Sc4Ru2Cu (space group R-3m) was studied in r2SCAN, where its ρλ product along the least favorable axis equals 18.9 ×10⁻¹⁶ Ω m².
A 2D form of Sb2SeTe2 (space group C2/m) (1-layer-thick film) was studied in r²SCAN+D3(BJ), where its CBM depth below vacuum equals 4.35 eV.
The (001) surface plane of O8P2SrV (space group C2/m) (a half layer of Sr termination above O) was studied in r²SCAN+U, where its vertical relaxation of surface strontium (negative towards the centre of the slab) equals -0.40 angstrom.
Within HSE06, AlCrS3 (space group Cmc2_1) is found to have a theoretical monolayer band gap of 2.31 eV.
Within HSE06, the (10-2) surface plane of GaNa3S3 (space group P2_1/c) (Na termination above Na and 2 S, from the bulk band edges) is found to have a CBM depth below vacuum of 1.09 eV.
Cr4CuSe8Zn (space group F-43m) was studied in r2SCAN, where its first-neighbor distance r(Cu–Se) equals 2.40 angstrom, its first-neighbor distance r(Zn–Se) equals 2.43 angstrom and its first-neighbor distance r(Cr–Se) equals 2.52 angstrom.
Within r2SCAN, AgInPo4Zn2 (space group I-42m) (remark: without scattering by electrons) is found to have a lattice thermal conductivity along the a axis at room temperature from the Boltzmann transport equation with r2SCAN of 2.06 W/m·K, a lattice thermal cond. κ_latt ∥ b (T = 300 K, r2SCAN, Boltzmann eq.) of 2.06 W/m·K, a lattice contribution to the c-axis thermal conductivity at room temperature from Boltzmann transport theory at the r2SCAN level of 1.76 W/m·K, a lattice contribution to the thermal conductivity at room temperature (directional average, single isotope per element, r2SCAN + BTE) of 1.97 W/m·K and a max. principal κL (300 K, BTE, r2SCAN) of 2.06 W/m·K.
Within r²SCAN with HSE06 band edges, Hf on Y's site in YF3 (space group P63/m) is found to have a (+/0) donor level above the valence band of 8.42 eV, a (+/0) donor level below the conduction band of 2.01 eV and a (2−/3−) triple acceptor level above the valence band of 10.30 eV.
SrPdSn3 (space group I4mm) was studied in PBEsol + spin-orbit coupling, where its unscreened plasma energy ħω_pl equals 4.4 eV, its r.m.s. band velocity at the Fermi level equals 0.75 ×10⁶ m/s, its N_↑(EF) + N_↓(EF) equals 0.34 per eV per atom, its λep equals 0.40, its transport electron-phonon coupling constant equals 0.39 and its median phonon energy weighted by α_tr²F(ω)/ω equals 9.4 meV.
Cr (100)/hexagonal Si3N4 (10-10) was studied in r²SCAN+rVV10 (remark: this method failed a lab check: work of separation), where its separation work equals 2.88 J m⁻².
CsTl3In2Cl6 (space group C2/m) was studied in r²SCAN+rVV10, where its energy above the convex hull equals 51 meV/atom, its E_coh equals 3.06 eV/atom, its calculated density equals 5.64 g/cm^3 and its formation energy with SOC equals -1.265 eV/atom.
Within SCAN+rVV10, substitutional Sr on the Sc site (SrSc) (site 1 of 3) in Al4GaN8Sc3 (space group Cm) (1 out of 6) (remark: doubtful: it includes the strain energy of another functional's geometry) is found to have an energy of substitution of 5.06 eV.
Within HSE06 + spin-orbit coupling, the Al0.5Ga0.5As0.0625Sb0.9375/GaSb interface grown on Al0.8125Ga0.1875Sb(001) is found to have a conduction band discontinuity ΔEc (positive if higher in GaSb) of -0.366 eV, a valence band discontinuity ΔEv (positive if higher in Al0.5Ga0.5As0.0625Sb0.9375) of -0.259 eV, a theoretical band gap Eg of Al0.5Ga0.5As0.0625Sb0.9375 of 1.121 eV and a theoretical band gap Eg of GaSb of 0.496 eV.
Within PBEsol, CaCuLaPd (space group F-43m) is found to have a formation enthalpy of -0.38 eV/atom.
Within r2SCAN, Au2GaSnSr (space group P4/nmm) is found to have an EFG Vzz (Sr) of 1.32 ×10²¹ V/m², a strontium electric field gradient (EFG) asymmetry parameter of 0.00, a Sr quadrupolar coupling constant CQ (absolute value) of 9.75 MHz, a max. NQR freq. (Sr) of 1.62 MHz, an EFG Vzz (Ga) of -2.51 ×10²¹ V/m² and a gallium electric field gradient (EFG) asymmetry parameter of 0.00.
AgTeO2(NO3) (space group Pbcn) was studied in r2SCAN, where its CBM effective mass equals 1.50 m₀.
Within r²SCAN+rVV10, Br6KSnY (space group P-31c) (remark: has imaginary modes) is found to have a largest imaginary phonon frequency of -16 cm-1, a maximum phonon frequency of 219 cm-1 and a highest LO phonon frequency at Γ of 219 cm-1.
Bi2Cu4S5 (space group R-3m) was studied in r2SCAN, where its theoretical band gap Eg equals 0.00 eV.
Within HSE06, IrSiTa (space group F-43m) (uniaxially strained by -4.5% along [111], zero transverse strain) is found to have a theoretical band gap Eg of 1.30 eV.
Within r²SCAN+rVV10, amorphous Ta17.1Ge12.4Zn1.6O69 (remark: a learned potential made the glass) is found to have a mass density (ρ) of 6.077 g/cm^3, a Young's modulus E of 67.616 GPa, an average cation coordination number of 4.924, an average bond length d_avg of 1.885 angstrom and a ΔE_form of -2.484 eV/atom.
Al4Ba2In3Sn (space group P-4m2) was studied in r2SCAN, where its imaginary part of the dielectric constant due to interband transitions at 0.5 eV equals 33, its imaginary part of the dielectric constant due to interband transitions at 0.75 eV equals 26, its imaginary part of the dielectric constant due to interband transitions at 1 eV equals 20, its imaginary part of the dielectric constant due to interband transitions at 1.25 eV equals 24, its imaginary part of the dielectric constant due to interband transitions at 1.5 eV equals 28 and its imaginary part of the dielectric constant due to interband transitions at 2 eV equals 29.
Within r2SCAN, the (10-10) surface of Ti5Si3 (space group P63/mcm) (ending in Si over Ti) is found to have a work function Φ of 4.59 eV. As measured, Ti5Si3 (P63/mcm) has a work function of 3.71 eV.
Within r²SCAN+rVV10, substitutional Sc on the Ta site (ScTa) in tantalum disilicide (space group P3_112) (1 out of 9) (remark: doubtful: it includes the strain energy of another functional's geometry) is found to have an energy of substitution of 0.18 eV.
Within r2SCAN, CoMn2Mo (space group Fm-3m) is found to have a local magnetic moment on Mo of -1.18 μB, a local magnetic moment on Mn of 2.73 μB and a local magnetic moment on Co of 1.49 μB.
Within r²SCAN+rVV10 with HSE06 band edges, a F monovacancy (VF) in BaBiFSe2 (space group P4/nmm) (defect formation energy minimized over growth conditions) (remark: By its imaginary polar vibration the perfect crystal would distort at 0 K, and these numbers are for the undistorted form) is found to have a defect formation enthalpy with the Fermi energy at midgap of -0.22 eV.
Li2La3AmSb2O12 (space group P1) was studied in r2SCAN, where its Am spin moment magnitude (with SOC) equals 5.26 μB and its total spin moment (SOC included) equals 5.84 μB per formula unit.
HfN2Zn (space group P3m1) was studied in r2SCAN, where its cell volume per atom equals 12.1 Å³/atom.
Within PBEsol+DMFT at 600 K, O18Ru3Te3Y (space group R32) (double counting: following, bands: pbesol, kelvin: 600) is found to have a spectral weight on magnetic ions normalised to the total at the poorer edge of the DMFT energy gap, assigned 0 if there is no gap or a broad band sets it of 46 %.
Within r²SCAN+rVV10, tin diselenide (space group R-3m) is found to have a calculated density of 5.718 g/cm^3, a mean NN distance of 2.711 angstrom, a length of lattice vector a of 3.824 angstrom, a lattice parameter c of 19.03 angstrom and a Sn-site bond length averaged over the 6 nearest neighbours of 2.711 angstrom. Experimentally, SnSe2 (trigonal, P-3m1) has a density of 6.01 g/cm³.
Within r²SCAN+rVV10, Rb2LiSbCl6 (space group Fm-3m) is found to have a bulk modulus divided by modulus of rigidity of 1.91, a longitudinal wave velocity of 3.78 km/s, a vt of 2.10 km/s, a Debye sound velocity vD of 2.34 km/s, a TD of 232 K and a κph,min of 0.49 W/m·K.
F-43m InSb(111)A on R-3c Al2O3(0001) was studied in r²SCAN+rVV10, where its separation work equals 0.901 J m⁻² and its minimum atom–atom distance between film and substrate equals 2.39 angstrom.
Within PBEsol, Ag3I6Rb (space group Cmmm) (under 6 GPa pressure) is found to have an average DOS within approximately ±0.2 eV of the Fermi level of 0.495 states/eV per atom.